Zr2FeIn (space group P4/mmm)
functional: DFT-r2SCAN
optical reflectivity R at 450 nm: 52 %
optical reflectivity R at 550 nm: 54 %
optical reflectivity R at 633 nm: 54 %
optical reflectivity R at 650 nm: 54 %

Sc3Ru3AsP2 (space group P-62m, No. 189)
functional: DFT-r2SCAN
optical reflectivity R at 450 nm: 47 %
optical reflectivity R at 550 nm: 45 %
optical reflectivity R at 633 nm: 49 %
optical reflectivity R at 650 nm: 49 %

ScMnP (space group P-62m, No. 189)
functional: DFT-r2SCAN
optical reflectivity R at 450 nm: 37 %
optical reflectivity R at 550 nm: 51 %
optical reflectivity R at 633 nm: 50 %
optical reflectivity R at 650 nm: 50 %

YNiRhGa2 (space group I-4m2, No. 119)
functional: DFT-r2SCAN
optical reflectivity R at 450 nm: 47 %
optical reflectivity R at 550 nm: 55 %
optical reflectivity R at 633 nm: 59 %
optical reflectivity R at 650 nm: 59 %